## V2NbSrO8 (space group #164)
r2SCAN+U results
C11: 141 GPa
C12: 83.4 GPa
C13: 39.1 GPa
C33: 109 GPa
C44: 28.3 GPa
C14: 11.8 GPa

## GaCo2Hf2 (space group #71)
DFT (r2SCAN) results
C11: 220 GPa
C12: 112 GPa
C13: 130 GPa
C22: 288 GPa
C23: 93.0 GPa
C33: 231 GPa